Calculated properties

Fe4PdNi5 (Pmmm) / SevenNet-l3i5 (machine-learned potential) / unit cell volume 116.7 Å³ / number of atoms in the cell 10 / volume per atom 11.67 Å³
MgCdZn2S4 (Pc) / r2SCANh / unit cell volume 346.7 Å³ / number of formula units Z 2
Ga3AlP3N (No. 160) / GFN1-xTB (tight binding) / unit cell volume (hexagonal axes) 474.8 Å³ / number of formula units Z 3
Al2Ti3 (No. 166) / GGA-PBEsol / unit cell volume (hexagonal axes, Z = 3) 241.2 Å³
PtLiH (No. 123) / LDA / unit cell volume 29.51 Å³ / number of atoms in the cell 3
Zn2KCs3F9 (No. 164) / r²SCAN / unit cell volume 254.2 Å³ / number of atoms in the cell 15 / volume per atom 16.95 Å³
SnO2 (No. 87) / GGA-PBEsol / unit cell volume (Z = 8) 365.8 Å³
TiHfS3Se (No. 1) / rev-vdW-DF2 / unit cell volume (6 atoms) 126.6 Å³ / volume per atom 21.10 Å³